Calculated properties

Hf2Rh6C (Fm-3m) was studied in r2SCAN, where its K_0 equals 249 GPa. Within r2SCAN, calcium hafnium sulfide (Ca2HfS4) (Cmmm) is found to have a Ca RMS displacement per axis at 298 K of 0.097 Å, a Hf RMS displacement per axis at 298 K of 0.088 Å and a S RMS displacement per axis at 298 K of 0.089 Å. Within r2SCAN, intermetallic CaCoSn3 (I4mm) is found to have a Drude plasma frequency of 3.51 eV, an rms band velocity at the Fermi level of 5.03 ×10⁵ m/s, a λ × ρ_0 of 21.0 ×10⁻¹⁶ Ω m², a minimum plasma energy ħω_p of 3.24 eV, a highest plasma frequency ω_p in any direction of 3.99 eV and a product of resistivity and electron mean free path along the most favourable axis of 17.7 ×10⁻¹⁶ Ω m². Within r2SCAN+rVV10 shifted to the HSE06 gap, TlPbI3 (Cmcm) is found to have a refractive index n along [100] at λ = 589 nm of 2.78, a RI at 589 nm (along b) of 2.69 and a refractive index at 589 nm for light polarized along c of 2.67. Cu2PS5 (P1) was studied in r2SCAN+rVV10, where its mean atomic volume equals 20 Å3/atom. Cs2SeSO5 (P1) was studied in r2SCAN, where its lowest optical phonon frequency at Γ (imaginary shown as negative) equals 38.12 cm^-1. Within r2SCAN, intermetallic Ba6Pt3Ag (P21/m) is found to have a V_zz(Ag) of -2.24 ×10²¹ V/m² and an Ag-site field-gradient asymmetry parameter of 0.23. intermetallic Pt3AuZn6 (P21/m) was studied in r2SCAN, where its Drude plasma frequency equals 5.72 eV, its rms band velocity at the Fermi level equals 8.03 ×10⁵ m/s, its λ × ρ_0 equals 13.2 ×10⁻¹⁶ Ω m², its minimum plasma energy ħω_p equals 4.11 eV, its highest plasma frequency ω_p in any direction equals 7.55 eV and its product of resistivity and electron mean free path along the most favourable axis equals 7.96 ×10⁻¹⁶ Ω m². Ho3Cu3Sb4 (I-43d) was studied in r2SCAN (remark: 4f levels left out), where its energy above hull (E_hull) equals 0.0 meV atom⁻¹, its crystal density equals 9.05 g cm⁻³ and its ΔH_f (incl. SOC) equals -0.820 eV/atom. Pm-3m RuAl(100) on P63/mmc MgMoN2(10-12) was studied in r2SCAN+rVV10, where its shortest nearest-neighbour distance across the interface equals 2.01 Å and its interface dipole potential step ΔV equals -0.106 eV. Within r2SCAN+D3(BJ), C9H8BrNS (P-1) is found to have a directional harmonic mean hole mass ⟨1/m_h*⟩⁻¹ of 2.703 m_0. Substitutional gallium on the zinc site (site 4 of 5) in Zn8S5Se3 (Pmm2) (substitution level 1/16) was studied in HSE06 (remark: doubtful: it includes the strain energy of another functional's geometry), where its energy of substitution equals 1.9 eV. Within r2SCAN+rVV10 with HSE06 band edges, a film of hexagonal beryllium oxide (10-10) on orthorhombic indium monosulfide (010) is found to have a valence band offset (BeO relative to InS) of -3.09 eV and a conduction band offset (BeO relative to InS) of 4.62 eV. intermetallic IrPdPt (P3m1) was studied in r2SCAN, where its K_0 equals 275 GPa. Within r2SCAN+U, rubidium uranium chloride (Rb2UCl5) (Pnma) is found to have an electron DOS mass m_de of 15 m_0, an effective density of states at the conduction band edge at 300 K of 1.4e+21 cm⁻³, a ΔE to next CB (same spin) of 0.00 eV, a separation between E_c↑ and E_c↓ of 0.64 eV, a m*_DOS,h of 20 m_0 and an effective DOS N_v (T = 300 K) of 2.2e+21 cm⁻³. nickel cobalt sulfide (NiCo4S8) (F-43m) was studied in r2SCAN, where its phonon free energy F_ph(50 K) equals 46 meV atom⁻¹, its phonon free energy F_ph(100 K) equals 44 meV atom⁻¹, its phonon free energy F_ph(200 K) equals 33 meV atom⁻¹, its phonon free energy F_ph(298 K) equals 13 meV atom⁻¹, its phonon free energy F_ph(600 K) equals -91 meV atom⁻¹ and its phonon free energy F_ph(1000 K) equals -286 meV atom⁻¹.